{"formula": "TeOF2", "sg": "Pca2_1", "xc": "SevenNet-0+D3(BJ) (machine-learned potential)", "unit cell volume [Å³]": 258.4, "number of formula units Z": 4}
{"formula": "fluorite-type LaH2", "sg": "Fm-3m", "xc": "r2SCAN+D4", "cell volume V [Å³]": 179.0, "number of atoms in the cell": 12}
{"formula": "Nb2SeBr3", "sg": "C2/m", "xc": "r2SCAN+rVV10", "volume of the unit cell [Å³]": 579.4, "number of formula units Z": 4}
{"formula": "Sc2Si2O7", "sg": "P21/c", "xc": "DFT-r2SCAN", "unit cell volume (Z = 2) [Å³]": 250.5}
{"formula": "La4MgPt", "sg": "F-43m", "xc": "DFT-r2SCAN", "conventional cell volume [Å³]": 3071, "number of formula units Z": 16, "volume per atom [Å³]": 31.99}
{"formula": "rutile-type FeF2", "xc": "DFT-r2SCAN", "unit cell volume (6 atoms) [Å³]": 71.92}
{"formula": "ordered In0.875Al0.125As", "sg": "P-42m", "xc": "DFT-PBE", "unit-cell volume (16 atoms) [Å³]": 460.5, "volume per atom [Å³]": 28.78}
{"formula": "SnPb3Te4", "sg": "P4/mmm", "xc": "r2SCAN+rVV10", "cell volume V [Å³]": 270.1, "number of atoms in the cell": 8}
{"formula": "Ga4Zr8B3C", "sg": "R-3m", "xc": "DFT-r2SCAN", "unit-cell volume (hexagonal axes) [Å³]": 840.9, "number of formula units Z": 3, "volume per atom [Å³]": 17.52}
{"formula": "NaRb3Cs4Br8", "sg": "R-3m", "xc": "r2SCAN+rVV10", "unit cell volume (hexagonal axes) [Å³]": 1996, "number of formula units Z": 3}
{"formula": "NiMgGe3As4", "sg": "P-1", "xc": "r2SCAN+rVV10", "cell volume [Å³]": 1510, "number of formula units Z": 8}
{"formula": "ordered Zr0.25Ti0.75O2", "sg": "C2/m", "xc": "GFN1-xTB (tight binding)", "cell volume (24 atoms) [Å³]": 234.5}
{"formula": "AgBi", "sg": "Cmcm", "xc": "DFT-r2SCAN", "unit-cell volume [Å³]": 196.2, "number of atoms in the cell": 8, "volume per atom [Å³]": 24.53}
{"formula": "Sn2PdCa", "sg": "Cmcm", "xc": "DFT-PBEsol", "unit-cell volume [Å³]": 387.0, "number of formula units Z": 4}
{"formula": "BiTe2O5Br", "sg": "P4/mmm", "xc": "r2SCAN+rVV10", "unit cell volume [Å³]": 135.5, "number of formula units Z": 1}
{"formula": "Ni2CaSb2", "sg": "I4/mmm", "xc": "DFT-r2SCAN", "unit cell volume [Å³]": 202.2, "number of atoms in the cell": 10, "volume per atom [Å³]": 20.22}